Computed values

r²SCAN gives BP$_3$O$_6$N$_2$ (P1) a cell volume V (12 atoms) of 138.1 Å³ and a volume per atom of 11.51 Å³.